Computed values

InAl₂GaAsPSb₂ (Cm) | SevenNet-l3i5 (machine-learned potential) | unit cell volume: 438.7 Å³ | number of formula units Z: 2
heazlewoodite (nickel subsulphide) | PBE0 | unit cell volume (hexagonal axes, Z = 3): 196.1 Å³
KInI₃ (potassium indium iodide) (R3) | PBEsol | unit-cell volume (hexagonal axes, 30 atoms): 1280 Å³ | volume per atom: 42.65 Å³
PbSrPt₂O₆ (lead strontium platinum oxide) (P6̄m2) | r²SCAN | volume of the conventional unit cell (Z = 1): 142.4 Å³ | volume per atom: 14.24 Å³
LiGaSi (lithium gallium silicide) (P6₃/mmc) | mBEEF | unit cell volume: 110.8 Å³ | number of atoms in the cell: 6
Sb2GeS (I-42d) | PBEsol | unit cell volume: 446.7 Å³ | number of atoms in the cell: 16
RbTaSBr4 (C2) | r²SCAN+rVV10 | cell volume (14 atoms): 426.9 Å³
LiErMg3O5 (Imm2) | r²SCAN | cell volume V: 205.2 Å³ | number of formula units Z: 2
Zr₃IrCoNiAl₃ (P6̄) | SevenNet-0 (machine-learned potential) | unit cell volume (9 atoms): 149.5 Å³
InYO2 (P63/mmc) | LDA | volume of the conventional unit cell (8 atoms): 129.6 Å³ | volume per atom: 16.20 Å³
TaAu intermetallic (P4/mmm) | SevenNet-l3i5 (machine-learned potential) | unit cell volume: 35.58 Å³ | number of atoms in the cell: 2
W (Im-3m) | PBE | cell volume: 32.34 Å³ | number of atoms in the cell: 2
CsAu₃Se₂ (cesium gold selenide) (P3̄m1) | MACE-MPA-0+D3(BJ) (machine-learned potential) (remark: doubtful: it relaxed to a cell whose proportions differ from the given one's by over 8%) | volume of the conventional unit cell (6 atoms): 176.0 Å³
GaVC₂ (gallium vanadium carbide) (R3m) | MACE-MPA-0 (machine-learned potential) | volume of the conventional unit cell (hexagonal axes, 12 atoms): 144.6 Å³ | volume per atom: 12.05 Å³
NaGaO2 (P3m1) | r²SCAN+D4 | unit cell volume (Z = 1): 52.11 Å³
MoAu₅P₄ (molybdenum gold phosphide) (P1̄) | r²SCAN+rVV10 | unit cell volume (20 atoms): 334.2 Å³ | volume per atom: 16.71 Å³
tantalum(IV) selenide (P6₃/mmc) | LDA | unit cell volume (6 atoms): 124.9 Å³
iron(III) sulfate fluoride (P4/n) | r²SCAN | unit cell volume: 154.7 Å³ | number of formula units Z: 2
VPd₂Au intermetallic (P4/mmm) | LDA | unit cell volume (4 atoms): 57.67 Å³
Rb2NaCu2Br6 (C2/m) | r²SCAN+U+rVV10 | cell volume V: 688.6 Å³ | number of atoms in the cell: 22
caesium silver antimony chloride double perovskite (Fm3̄m) | PET-OMat-S (machine-learned potential) | cell volume (40 atoms): 1274 Å³
Zr₃IrGa₅ intermetallic (P6̄2m) | r²SCAN | cell volume: 156.0 Å³ | number of atoms in the cell: 9
V₃Cu intermetallic (Cmmm) | PBEsol | unit cell volume: 100.0 Å³ | number of formula units Z: 2
SnGe₄C (P3m1) | HSE06 | cell volume: 126.1 Å³ | number of atoms in the cell: 6